Computed values

According to GGA-PBE, GaAl2P2As in I-4m2 has a unit-cell volume of 262.9 Å³ and a number of atoms in the cell of 12.
At the PET-OMat-S (machine-learned potential) level, GaCoLaCa in F-43m (remark: not the ground state) shows a unit-cell volume of 382.0 Å³ and a number of formula units Z of 4.
At the r2SCAN+U level, VY₂O₅ in C2/c shows a unit-cell volume of 898.6 Å³, a number of formula units Z of 8 and a volume per atom of 14.04 Å³.
At the GGA-PBEsol level, MgZn3Se2Te2 in Cmm2 shows a unit-cell volume of 417.3 Å³, a number of formula units Z of 2 and a volume per atom of 26.08 Å³.
At the r²SCAN level, MoTiC₂ in P6₃/mmc shows a unit-cell volume of 162.4 Å³ and a number of formula units Z of 4.
According to SevenNet-l3i5 (machine-learned potential), Cu₇ScO₁₂ in Im-3 has a unit-cell volume (40 atoms) of 385.1 Å³.
At the r2SCAN+D3(BJ) level, Mg₄SeTe₃ in Pmm2 shows a unit-cell volume of 248.8 Å³ and a number of formula units Z of 1.
At the GGA-PBE level, SnNbS2 in P63/mmc shows a unit-cell volume (Z = 2) of 171.4 Å³.
At the r²SCAN level, PtTaN2 in P63/mmc shows a unit-cell volume of 101.8 Å³, a number of atoms in the cell of 8 and a volume per atom of 12.72 Å³.
At the r²SCAN level, Ta₂NbGe₂Si₄ in Fmm2 shows a unit-cell volume (36 atoms) of 543.4 Å³.
According to SOGGA11, LiICl₂ in P6₃/mmc has a unit-cell volume of 256.5 Å³ and a number of formula units Z of 2.
At the PET-OMat-S (machine-learned potential) level, AlMoCo₂ in Fm-3m shows a unit-cell volume (Z = 4) of 203.8 Å³ and a volume per atom of 12.74 Å³.
At the r²SCAN level, Ga4AsSb3 in Pmm2 shows a unit-cell volume of 217.8 Å³ and a number of formula units Z of 1.
According to r²SCAN, AlIrMn₂ in Pmn2₁ has a unit-cell volume (8 atoms) of 111.3 Å³ and a volume per atom of 13.91 Å³.
At the r2SCAN+rVV10 level, thortveitite-type Ca2As2O7 in C2/m shows a unit-cell volume (Z = 2) of 313.1 Å³.
At the Stillinger-Weber (force field) level, ordered Cd₀.₅Zn₀.₅S in P3m1 shows a unit-cell volume (4 atoms) of 88.64 Å³.
According to PET-OMat-S (machine-learned potential), MnP-type MoAs has a unit-cell volume of 131.8 Å³ and a number of atoms in the cell of 8.
According to GGA-PBEsol, Co2N in Pnnm has a unit-cell volume (Z = 2) of 52.94 Å³ and a volume per atom of 8.823 Å³.
According to r²SCAN, Mg2ZrIr3 in Cmmm has a unit-cell volume of 377.3 Å³ and a number of formula units Z of 4.
According to r²SCAN, ZrBe₂Ca₂N₄ in P2₁/c has a unit-cell volume of 208.4 Å³ and a number of formula units Z of 2.
At the r²SCAN level, Zn₃TiZr₂ in R-3m shows a unit-cell volume (hexagonal axes, 18 atoms) of 314.3 Å³.
At the HSE level, cubic Th3P4-type Ti₃N₄ shows a unit-cell volume of 251.7 Å³, a number of atoms in the cell of 28 and a volume per atom of 8.990 Å³.
At the r2SCAN+rVV10 level, Sr2SeS in R-3m shows a unit-cell volume (hexagonal axes) of 345.2 Å³ and a number of formula units Z of 3.
At the GGA-PBE level, TiHfY₂O₇ in Cm shows a unit-cell volume (44 atoms) of 569.6 Å³.
At the r²SCAN level, Ga₂NbTi in I4/mmm shows a unit-cell volume of 126.7 Å³ and a number of atoms in the cell of 8.
At the optB88-vdW level, Zn₃HgS₃Se in P3m1 shows a unit-cell volume (8 atoms) of 182.2 Å³.
At the r²SCAN level, Ti₄CoS₈ in C2/m shows a unit-cell volume (26 atoms) of 458.9 Å³.
According to r²SCAN, SnCo₃MnV in P-3m1 has a unit-cell volume (12 atoms) of 154.3 Å³.
At the MEAM (force field) level, Fe in P6/mmm shows a unit-cell volume of 35.77 Å³ and a number of atoms in the cell of 3.
At the r²SCAN level, TaCaBa₂Se₆ in C2/m shows a unit-cell volume (20 atoms) of 584.3 Å³.
According to r2SCAN+rVV10, Cs7Fe4Te8 in Cc has a unit-cell volume (Z = 4) of 3061 Å³.
At the r2SCAN+rVV10 level, BiPdCo₂ in I4/mmm shows a unit-cell volume of 123.5 Å³ and a number of atoms in the cell of 8.